DFT results

We ran r²SCAN+rVV10 on C$_{4}$H$_{22}$Cl$_{3}$NdO$_{10}$ in P$\bar{1}$, No. 2 (remark: 4f levels left out) and found that its energy above the ground-state hull is 67 meV/atom and its D$_{calc}$ is 2.16 g/cm^3. When PbBr$_{3}$ in C2/m, No. 12 is calculated with r²SCAN+rVV10, the energy above the ground-state hull is 47 meV/atom, the cohesive energy is 2.63 eV per atom, the D$_{calc}$ is 5.28 g/cm^3 and the formation energy E$_{f}$ calculated with spin–orbit coupling (SOC) is -0.676 eV per atom. We ran r²SCAN+rVV10 on Tl2HgBe2Cl6 in P-1 and found that its energy above the ground-state hull is 66 meV/atom, its cohesive energy is 3.26 eV per atom, its D$_{calc}$ is 4.65 g/cm^3 and its formation energy E$_{f}$ calculated with spin–orbit coupling (SOC) is -1.301 eV per atom. We ran r²SCAN+U+rVV10 on In4Ti3Br12 in Cm and found that its energy above the ground-state hull is 3 meV/atom and its D$_{calc}$ is 4.45 g/cm^3. When FeP$_{3}$O$_{9}$ in P$\bar{1}$, No. 2 is calculated with r²SCAN+U, the energy above the ground-state hull is 61 meV/atom and the D$_{calc}$ is 3.07 g/cm^3. Experimentally, FeP3O9 (amorphous) has a density of 2.8 g/cm³ (melt-quenched glass). When GaPTeS3 in P1 is calculated with r²SCAN+rVV10, the energy above the ground-state hull is 74 meV/atom, the cohesive energy is 3.43 eV per atom, the D$_{calc}$ is 3.57 g/cm^3 and the formation energy E$_{f}$ calculated with spin–orbit coupling (SOC) is -0.373 eV per atom. We ran r²SCAN+U on Li$_{2}$FeTiO$_{4}$ in Cc, No. 9 and found that its energy above the ground-state hull is 47 meV/atom and its D$_{calc}$ is 4.12 g/cm^3. We ran r2SCAN on double perovskite Sr$_{2}$HoNbO$_{6}$ (remark: 4f levels left out) and found that its energy above the ground-state hull is 0.0 meV/atom and its D$_{calc}$ is 6.28 g/cm^3. We ran r²SCAN+U on BaCeInBr$_{6}$ in P$\bar{3}$1c, No. 163 and found that its energy above the ground-state hull is 63 meV/atom and its D$_{calc}$ is 3.87 g/cm^3. We ran r2SCAN on KS$_{2}$AtO$_{8}$ in C2/m, No. 12 and found that its energy above the ground-state hull is 0.0 meV/atom, its D$_{calc}$ is 3.68 g/cm^3 and its formation energy E$_{f}$ calculated with spin–orbit coupling (SOC) is -1.367 eV per atom. We ran r2SCAN on CaTiWO$_{6}$ in P$\bar{3}$1c, No. 163 and found that its energy above the ground-state hull is 52 meV/atom, its cohesive energy is 6.50 eV per atom, its D$_{calc}$ is 5.38 g/cm^3 and its formation energy E$_{f}$ calculated with spin–orbit coupling (SOC) is -2.968 eV per atom. When BaTi$_{2}$F$_{10}$ in C2/c, No. 15 is calculated with r2SCAN, the energy above the ground-state hull is 32 meV/atom, the cohesive energy is 5.36 eV per atom and the D$_{calc}$ is 3.95 g/cm^3.